{"formula": "h-BN", "sg": "P63/mmc", "case": "C on N's site next to Mg on B's site", "xc": "HSE06", "(+1/0) defect level above the top of the valence band [eV]": 0.78, "(+1/0) defect level below the bottom of the conduction band [eV]": 4.78}